Simulation summary

Calculations on a neutral H interstitial in SnGe14Si in R3m (48-atom cell, from the pure elements) with WC (remark: doubtful: it includes the strain energy of another functional's geometry) yield a formation energy E_f of 1.44 eV.

With SCAN+rVV10, we obtain for a neutral Nb vacancy defect (site 2 of 4) in Nb₄VC₂N₃ in Amm2 (50-atom cell, μ_i = μ_i(pure element)) (remark: doubtful: it includes the strain energy of another functional's geometry) a formation energy E_f of 3.23 eV.